Calculations on CoRh$_{2}$Se$_{6}$ (C2/m, #12) with MACE-MPA-0 (machine-learned potential) yield a unit cell volume (18 atoms) of 342.7 Å³.
With DFT (PBE), we obtain for Ti2GeSi3 (C2) a conventional cell volume of 175.9 Å³ and a number of formula units Z of 2.
With SevenNet-l3i5 (machine-learned potential), we obtain for ZnMgO$_{2}$ (R3m, #160) a unit cell volume (hexagonal axes) of 148.0 Å³ and a number of formula units Z of 3.
Calculations on Pb2Sn2HgS5 (R3m) with DFT (PBEsol) yield a volume of the unit cell (hexagonal axes, 30 atoms) of 713.0 Å³ and a volume per atom of 23.77 Å³.
With SOGGA, we obtain for Ba$_{3}$GeO (Pm$\bar{3}$m, #221) a conventional cell volume of 147.5 Å³ and a number of atoms in the cell of 5.
With DFT (r2SCAN), we obtain for PtCa$_{2}$H$_{4}$ (I4/mmm, #139) a conventional cell volume of 170.6 Å³ and a number of atoms in the cell of 14.
Calculations on Al$_{2}$In$_{5}$P$_{4}$As$_{3}$ (R3m, #160) with DFT (PBEsol) yield a conventional cell volume (hexagonal axes, Z = 3) of 1050 Å³.
Calculations on half-Heusler NiScSb with DFT (PBEsol) yield a cell volume (12 atoms) of 219.4 Å³.
Calculations on MoW$_{2}$C$_{3}$ (P$\bar{6}$m2, #187) with DFT (PBE) yield a volume of the unit cell (Z = 1) of 62.89 Å³.
Calculations on Pt$_{8}$PdCa$_{3}$ (R3m, #160) with r²SCAN+rVV10 yield a cell volume (hexagonal axes, Z = 3) of 642.2 Å³.
With DFT (r2SCAN), we obtain for Na$_{2}$O (disodium oxide) (P4$_{2}$/mnm, #136) a volume of the conventional unit cell (6 atoms) of 98.18 Å³.
Calculations on ordered Hf$_{0.25}$Ti$_{0.25}$Zr$_{0.5}$O$_{2}$ (P1, #1) with SevenNet-l3i5 (machine-learned potential) yield a cell volume of 140.3 Å³ and a number of atoms in the cell of 12.
With DFT (r2SCAN), we obtain for MnAgS$_{2}$ (P$\bar{1}$, #2) a unit cell volume (4 atoms) of 74.72 Å³.
Calculations on Au$_{4}$Ca$_{3}$P$_{4}$ (P$\bar{3}$m1, #164) with r²SCAN+rVV10 yield a unit cell volume of 222.4 Å³ and a number of atoms in the cell of 11.
With GAM, we obtain for SrSbN (P2$_{1}$/m, #11) a conventional cell volume of 152.6 Å³ and a number of formula units Z of 2.
With r²SCAN+rVV10, we obtain for Cd$_{4}$Zr$_{3}$ (I4/mmm, #139) a cell volume V (Z = 2) of 297.1 Å³.
Calculations on VY$_{2}$AsO$_{8}$ (I$\bar{4}$m2, #119) with r²SCAN+D3(BJ)-ATM yield a unit cell volume of 315.0 Å³, a number of atoms in the cell of 24 and a volume per atom of 13.13 Å³.
Calculations on HgLi$_{2}$SiS$_{2}$Se$_{2}$ (Fmm2, #42) with SevenNet-0+D3(BJ) (machine-learned potential) yield a conventional cell volume of 692.5 Å³ and a number of formula units Z of 4.
With hybrid DFT (HSE06), we obtain for Ta$_{2}$SiC (R$\bar{3}$m, #166) a unit cell volume (hexagonal axes) of 167.2 Å³ and a number of atoms in the cell of 12.
Calculations on tetragonal MnH2 (#139) with DFT (LDA) (remark: not the ground state) yield a conventional cell volume of 30.57 Å³ and a number of atoms in the cell of 6.
Calculations on KNp4O12 (Im-3m) with DFT (r2SCAN) yield a cell volume V of 570.2 Å³ and a number of formula units Z of 2.
With DFT (PBEsol), we obtain for Ru$_{2}$Sc$_{3}$Mg (P4/mmm, #123) a volume of the conventional unit cell (Z = 1) of 110.5 Å³.
With DFT (r2SCAN), we obtain for wurtzite mercuric telluride a volume of the unit cell (Z = 2) of 142.5 Å³ and a volume per atom of 35.63 Å³.
Calculations on SrAs$_{2}$O$_{6}$ (P$\bar{3}$1m, #162) with r²SCAN+rVV10 yield a volume of the unit cell of 111.1 Å³ and a number of atoms in the cell of 9.
With PBE+D3(BJ), we obtain for AlB$_{3}$N$_{4}$ (P$\bar{6}$m2, #187) a unit cell volume (8 atoms) of 82.61 Å³.
Calculations on C$_{5}$Si$_{7}$ (P3m1, #156) with SevenNet-l3i5 (machine-learned potential) yield a unit cell volume (Z = 1) of 140.8 Å³.
With DFT (r2SCAN), we obtain for VLaSrO$_{4}$ (Fmm2, #42) a unit cell volume (28 atoms) of 376.4 Å³.
With DFT (r2SCAN), we obtain for NaLi2Sm2Tl4 (I4/mmm) a conventional cell volume of 446.4 Å³, a number of atoms in the cell of 18 and a volume per atom of 24.80 Å³.
With DFT (r2SCAN), we obtain for monoclinic Cd4Hg2TeSSe4 (No. 8) a conventional cell volume of 707.0 Å³ and a number of atoms in the cell of 24.
Calculations on LuCo (Pm-3m) with DFT (r2SCAN) yield a unit cell volume (Z = 1) of 35.18 Å³.
Calculations on Ba$_{2}$AlTaO$_{6}$ (barium aluminum tantalate) (P4/mmm, #123) with DFT (r2SCAN) yield a unit cell volume (Z = 1) of 128.7 Å³.
Calculations on Be2SnSiSb4 (I-4) with DFT (r2SCAN) yield a volume of the conventional unit cell of 423.3 Å³ and a number of formula units Z of 2.